DFT results

With r2SCAN+SOC, we obtain for IrCu (space group #12) a unit-cell volume of 157.5 Å³ and a number of formula units Z of 6.
With PET-OMat-S (machine-learned potential), we obtain for Ti3Co3Ge2Si (space group #174) a unit-cell volume of 121.7 Å³, a number of formula units Z of 1 and a volume per atom of 13.52 Å³.
Calculations on Ba2CoIr3As4 (space group C222) with r2SCAN yield a unit-cell volume (Z = 2) of 423.0 Å³ and a volume per atom of 21.15 Å³.
Calculations on TiW7 (space group #65) with EAM (force field) yield a unit-cell volume of 256.9 Å³ and a number of atoms in the cell of 16.
Calculations on AgTiO2 (space group #10) with r2SCAN+U yield a unit-cell volume (80 atoms) of 1038 Å³.
With r2SCAN, we obtain for K2ThO3 (space group P63/mcm) a unit-cell volume (12 atoms) of 230.4 Å³.
Calculations on PdPt5 (space group #187) with LDA yield a unit-cell volume of 88.54 Å³, a number of formula units Z of 1 and a volume per atom of 14.76 Å³.
Calculations on CsSrBiBr6 (space group #163) with HSE06 yield a unit-cell volume of 826.7 Å³, a number of formula units Z of 2 and a volume per atom of 45.93 Å³.
Calculations on LiCoC4O4 (space group #119) with HSE06 yield a unit-cell volume of 275.3 Å³, a number of atoms in the cell of 20 and a volume per atom of 13.76 Å³.
Calculations on HgBH5 (space group #15) with SevenNet-l3i5 (machine-learned potential) yield a unit-cell volume of 300.8 Å³ and a number of formula units Z of 4.
With vdW-DF2, we obtain for Ta2VIr3Rh3Zn3 (space group Imm2) a unit-cell volume (Z = 2) of 377.7 Å³ and a volume per atom of 15.74 Å³.
Calculations on KNaGa2Si2 (space group P4mm) with PBEsol yield a unit-cell volume (6 atoms) of 137.4 Å³.